First-principles data

TiPt3S3Se5 (P3m1) by rVV10 => bulk modulus 47 GPa
PtNi2Si2 (P4/mbm) by PBEsol => phonon-limited resistivity at 300 K 29.6 μΩ cm
NaLiCdO2 (P3m1) by r2SCAN => static permittivity 9.8
Y8SiSe3S4 (R-3m) by r2SCAN => plasma frequency 3.69 eV, rms Fermi velocity 5.78 ×10⁵ m/s, resistivity times mean free path 22.6 ×10⁻¹⁶ Ω m², lowest plasma frequency 3.44 eV, highest plasma frequency 3.80 eV, resistivity times mean free path along best axis 21.2 ×10⁻¹⁶ Ω m²
LaCo6Ge4 (P-6m2) by r2SCAN => largest spin moment within a sphere 1.30 μB
Hf2ReCo3 (P63/mmc) by PET-OMat-S (machine-learned potential) => energy of formation -0.38 eV/atom
RuCoAl (Cmcm), under biaxial strain of +1.6% in the (001) plane by PET-OMat-S (machine-learned potential) => lowest optical phonon at the zone centre (negative if imaginary) 23.81 cm⁻¹
Mn5Ti(PO4)6 (P1) by r2SCAN+U => energy above hull 37 meV/atom, density 3.38 g/cm³
Hf3RuN4 (Cmmm), same cell size and shape as Hf3TiN4 by r2SCAN+rVV10 => density of states within about 0.2 eV of the Fermi level 0.595 states/eV per atom
cubic NiSi2(110)/cubic AlSb(110) stack by r2SCAN+rVV10 (remark: this method failed a lab check: work of separation) => work of separation 1.22 J/m²
MnCl4 (P2/c) by r2SCAN+U+rVV10 => energy of formation -0.94 eV/atom
Ni3ZnB2 (C2/m) by r2SCAN (remark: metallic, and in good metals electrons carry most of the heat) => bulk over shear modulus 2.28, longitudinal sound speed 6.57 km/s, transverse sound speed 3.46 km/s, mean sound speed 3.87 km/s, Debye temperature 550 K, minimum lattice thermal conductivity 1.7 W/(m K)
pyrite-type SnO2 (Pa-3), electron transport by r2SCAN + SOC => highest power factor over relaxation time (300 K) 1.7 ×10¹⁰ W/(m K² s), highest power factor over relaxation time (600 K) 4.7 ×10¹⁰ W/(m K² s), highest power factor over relaxation time (900 K) 8.5 ×10¹⁰ W/(m K² s)
ordered RuSb0.5As1.5 (Pm), positive charge carriers (holes) by HSE06 + SOC => highest power factor over relaxation time (with a coefficient of at least 100 microvolt per K, 300 K) 12 ×10¹⁰ W/(m K² s)
K2VBr2Cl4 (I4/m) by r2SCAN+U+rVV10 => other spins edge below the valence band top 0.20 eV, other spins edge above the conduction band bottom 0.84 eV
Cd3Zn2Se2Te3 (Imm2) by Stillinger-Weber (force field) => bulk modulus 50 GPa
MgHgPtO4 (Imma) by r2SCAN shifted to the HSE06 gap => calculated onset above band gap 0.64 eV, onset of direct absorption at 10 per μm 3.38 eV, direct absorption at 589 nm 0.00 per μm, efficiency of an ideal solar cell 0.5 μm thick by direct absorption 4.1 %
Zr2Ni2GaBi (I-42d), positive charge carriers (holes) by HSE06 + SOC => Seebeck coefficient at 600 K (doping 1e+18 per cm³) 379 μV/K, Seebeck coefficient at 600 K (doping 1e+19 per cm³) 499 μV/K, Seebeck coefficient at 600 K (doping 1e+20 per cm³) 308 μV/K, Seebeck coefficient at 600 K (doping 1e+21 per cm³) 127 μV/K
Na4PaU3S8 (R-3m) by HSE06 => calculated band gap 0.00 eV
trigonal PtTe2(0001)/cubic Cu(100) stack, lattice match 4 by r2SCAN+rVV10 => work of separation 1.44 J/m², shortest distance across 2.50 Å, contact potential -0.139 eV
Sn2Zr3Se8 (C2/m) by PBEsol => bulk modulus 43 GPa
Sn7Si3 (R3m) by PBEsol => lowest optical phonon at the zone centre (negative if imaginary) 28.19 cm⁻¹
Zr2C (R-3m) by r2SCAN => wavelength (dip in reflectance) 460 nm, reflectance (dip in reflectance) 34 %
La2RuZn (P21/m) by r2SCAN (remark: elastically unstable) => density 7.26 g/cm³